## Mn$_{2}$Ge$_{3}$O$_{8}$ in R$\bar{3}$m, No. 166
r2SCAN+U+rVV10 results
unit-cell volume (hexagonal axes, 39 atoms): 416.5 Å³
volume per atom: 10.68 Å³

## PrSn$_{2}$ in Cmmm, No. 65
r2SCAN+rVV10 results
unit-cell volume: 336.7 Å³
number of formula units Z: 4
volume per atom: 28.06 Å³

## CaCuBi in P4/nmm
r2SCAN meta-GGA results
unit-cell volume: 146.2 Å³
number of formula units Z: 2

## Mg2AuGaSe4 in I-42m
PET-MAD-S 1.6 (machine-learned potential) results
unit-cell volume: 405.4 Å³
number of formula units Z: 2